Sr3Al2P4 (space group C2/c), Al vacancy | HSE | transition level above valence band (+3/+1): 0.44 eV | transition level below conduction band (+3/+1): 1.53 eV | transition level above valence band (+1/-3): 0.94 eV | transition level below conduction band (+1/-3): 1.04 eV
AgSO3F (space group P21), N on O's site, site 2a at 0.06 0.27 0.75 | r2SCAN with HSE06 band edges (remark: further charges may be stable) | transition level above valence band (0/-1): 2.27 eV | transition level below conduction band (0/-1): 2.12 eV
Ho2Si4CN6 (space group P21/c), C on N's site, site 4e at 0.46 0.71 0.99 | HSE (remark: 4f levels left out) | transition level above valence band (+1/0): 0.30 eV | transition level below conduction band (+1/0): 4.12 eV | transition level above valence band (0/-1): 1.49 eV | transition level below conduction band (0/-1): 2.93 eV
Ag₂HgGeTe₂S₂ (space group C2, no. 5), silver vacancy (V_Ag) | HSE | transition level above valence band (0/-1): 0.04 eV | transition level below conduction band (0/-1): 0.82 eV